First-principles data

With r2SCAN+rVV10, we obtain for the interchange of one S atom and one Se atom in ordered SiSe₀.₅S₁.₅ (Cm) (charge: 0) an energy required to interchange two atoms on nearby lattice sites of -0.01 eV.

Calculations on Be and Zn on each other's sites in Zn3BeS4 (I-42m) (charge: 0) with DFT-r2SCAN yield an energy required to interchange two atoms on nearby lattice sites of 0.11 eV.

Calculations on the interchange of one Ga atom and one Pt atom in LaPtGa (Pnma) (charge: 0) with DFT-r2SCAN yield an energy required to interchange two atoms on nearby lattice sites of 0.77 eV.

Calculations on the interchange of one Ag atom and one Sn atom in ε-Ag₃Sn (Pmmn) (charge: 0) with DFT-r2SCAN yield an energy required to interchange two atoms on nearby lattice sites of 0.44 eV.

With DFT-r2SCAN, we obtain for the interchange of one Al atom and one Ge atom in Fe₂AlGe (Fm-3m) (charge: 0) an energy required to interchange two atoms on nearby lattice sites of -0.12 eV.

With DFT-r2SCAN, we obtain for the interchange of one Co atom and one Si atom in ErCo₂Si₂ (I4/mmm) (charge: 0) an energy required to interchange two atoms on nearby lattice sites of 2.82 eV.